Computed values

Ag$_2$Co$_2$NpS$_6$ (space group C2/m) by r2SCAN shifted to the HSE06 gap → calculated offset of the absorption onset above the band gap 0.54 eV, photon energy at which the direct absorption coefficient reaches 10 μm⁻¹ 1.77 eV, absorption coefficient at 589 nm from direct transitions 20 per μm, ideal solar cell efficiency for a 0.5 μm thick absorber with direct absorption only 18.1 %
RbCdRuBr$_6$ (space group C2) by r2SCAN+rVV10 shifted to the HSE06 gap → calculated offset of the absorption onset above the band gap 0.04 eV, photon energy at which the direct absorption coefficient reaches 10 μm⁻¹ 2.17 eV, absorption coefficient at 589 nm from direct transitions 6.3 per μm, ideal solar cell efficiency for a 0.5 μm thick absorber with direct absorption only 12.9 %
RbCeTeS (space group R3m) by r2SCAN+rVV10 shifted to the HSE06 gap → calculated offset of the absorption onset above the band gap 0.12 eV, photon energy at which the direct absorption coefficient reaches 10 μm⁻¹ 3.90 eV, absorption coefficient at 589 nm from direct transitions 0.00 per μm, ideal solar cell efficiency for a 0.5 μm thick absorber with direct absorption only 8.2 %
BaAsSe$_2$ (space group C2) by r2SCAN+rVV10 shifted to the HSE06 gap → calculated offset of the absorption onset above the band gap 0.07 eV, photon energy at which the direct absorption coefficient reaches 10 μm⁻¹ 2.42 eV, ideal solar cell efficiency for a 0.5 μm thick absorber with direct absorption only 21.6 %
C$_{16}$H$_{18}$Cu$_4$I$_4$N$_6$ (space group P$\bar{1}$) by r2SCAN+rVV10 shifted to the HSE06 gap → calculated offset of the absorption onset above the band gap 0.03 eV, photon energy at which the direct absorption coefficient reaches 10 μm⁻¹ 2.47 eV, absorption coefficient at 589 nm from direct transitions 0.82 per μm, ideal solar cell efficiency for a 0.5 μm thick absorber with direct absorption only 22.9 %
V$_3$O(PO$_4$)$_3$ (space group P2$_1$/m) by r2SCAN+U shifted to the HSE06 gap → calculated offset of the absorption onset above the band gap 0.07 eV, photon energy at which the direct absorption coefficient reaches 10 μm⁻¹ 2.05 eV, absorption coefficient at 589 nm from direct transitions 19 per μm, ideal solar cell efficiency for a 0.5 μm thick absorber with direct absorption only 23.2 %
FeAs$_4$ (space group C2/c) by r2SCAN shifted to the HSE06 gap → calculated offset of the absorption onset above the band gap 0.27 eV, photon energy at which the direct absorption coefficient reaches 10 μm⁻¹ 1.87 eV, absorption coefficient at 589 nm from direct transitions 17 per μm, ideal solar cell efficiency for a 0.5 μm thick absorber with direct absorption only 24.8 %
CaLaCuSe3 (space group Pnma) by r2SCAN+rVV10 shifted to the HSE06 gap → calculated offset of the absorption onset above the band gap 0.29 eV, photon energy at which the direct absorption coefficient reaches 10 μm⁻¹ 2.65 eV, absorption coefficient at 589 nm from direct transitions 4.1 per μm, ideal solar cell efficiency for a 0.5 μm thick absorber with direct absorption only 21.0 %